DFT results

At the r2SCAN level, perovskite NdScO₃ shows a highest polar longitudinal frequency of 663 cm-1.
At the r²SCAN and r²SCAN+rVV10 level, Cd2 Te3 Zn1 in Cc shows a highest polar longitudinal frequency of 190 cm-1.
At the r²SCAN+U and HSE06 level, Ag1 F4 Fe1 in Cmcm shows a highest polar longitudinal frequency of 618 cm-1.
At the r²SCAN+U and HSE06 level, K1 Mn1 Na1 O2 in Cccm shows a highest polar longitudinal frequency of 607 cm-1.
At the r2SCAN level, Ga1 Rh2 Sb1 Ta2 in I-42d shows a highest polar longitudinal frequency of 268 cm-1.
At the r2SCAN level, β-Zn₂P₂O₇ shows a highest polar longitudinal frequency of 1220 cm-1.
According to r²SCAN and HSE06, Mn1 S3 Ti1 in R-3 has a highest polar longitudinal frequency of 403 cm-1.
According to r2SCAN, F3 In1 in Pm-3m has a highest polar longitudinal frequency of 628 cm-1.
At the r2SCAN level, Ba2 O7 V2 in P-1 shows a highest polar longitudinal frequency of 974 cm-1.
At the r²SCAN+U and HSE06 level, Ba2 Fe1 O6 U1 in Fm-3m shows a highest polar longitudinal frequency of 669 cm-1.
At the r2SCAN level, Al2 N4 Sr3 in Pnna shows a highest polar longitudinal frequency of 758 cm-1.
According to r2SCAN, ZnSc₂O₄ spinel has a highest polar longitudinal frequency of 674 cm-1.
At the r2SCAN level, CaMg2S3 in P-3m1 shows a highest polar longitudinal frequency of 387 cm-1.
At the r²SCAN and HSE06 level, F6 La1 Pd1 in P-1 shows a highest polar longitudinal frequency of 607 cm-1.
According to r²SCAN and r²SCAN+rVV10, Ga1 In1 P2 S8 in P222 has a highest polar longitudinal frequency of 582 cm-1.
According to r2SCAN, Bi2 Ge1 O5 in Pnma has a highest polar longitudinal frequency of 807 cm-1.
At the r2SCAN level, spinel CdRh₂O₄ shows a highest polar longitudinal frequency of 622 cm-1.
According to r²SCAN+rVV10 and HSE06, C7H7ClCoN2O4 in C2/c has a highest polar longitudinal frequency of 3273 cm-1.
At the r2SCAN level, BiZrTaO6 in P-31c shows a highest polar longitudinal frequency of 685 cm-1.
At the r2SCAN level, ordered Cd₀.₅Zn₀.₅S in Pmc2₁ shows a highest polar longitudinal frequency of 333 cm-1.
According to r2SCAN, Bi2 Ca1 O6 Pt1 in R3 has a highest polar longitudinal frequency of 666 cm-1.
At the r2SCAN level, LaBiO4 in P21/c shows a highest polar longitudinal frequency of 652 cm-1.
According to r2SCAN, Bi3 La1 O12 Ti3 in Pc has a highest polar longitudinal frequency of 859 cm-1.
At the r²SCAN and r²SCAN+rVV10 level, orthorhombic BaBr₂ in Pnma shows a highest polar longitudinal frequency of 171 cm-1.
According to r²SCAN and HSE06, Mn1 N2 Si1 in Pna2₁ has a highest polar longitudinal frequency of 1002 cm-1.
At the r²SCAN and r²SCAN+rVV10 level, MoO2Br2 in Cc shows a highest polar longitudinal frequency of 944 cm-1.
At the r2SCAN level, Na2 O4 Si1 Zn1 in Pna2₁ shows a highest polar longitudinal frequency of 997 cm-1.
At the r2SCAN level, Bi1 O2 in Pmc2₁ shows a highest polar longitudinal frequency of 648 cm-1.
According to r²SCAN+U and HSE06, BiCrO3 in Pnma has a highest polar longitudinal frequency of 652 cm-1.
According to r2SCAN, O6 Te2 Ti1 in P2₁/c has a highest polar longitudinal frequency of 880 cm-1.
At the r²SCAN+U and HSE06 level, O24 P6 Ta3 W1 in R3 shows a highest polar longitudinal frequency of 1282 cm-1.
According to r²SCAN and r²SCAN+rVV10, As1 Rb1 in P2₁2₁2₁ has a highest polar longitudinal frequency of 211 cm-1.